Calculated properties

- BaLaCuTe3 [Cmcm]: r2SCAN+rVV10 energy above the hull (EAH) 0.0 meV atom⁻¹, cohesive energy of the solid 4.54 eV per atom, crystallographic density D_x 6.04 g cm⁻³, heat of formation with spin-orbit effects included -1.520 eV per atom
- In2 Mg1 N2 [R-3m]: DFT-r2SCAN elastic shear modulus 63 GPa, Young modulus 160 GPa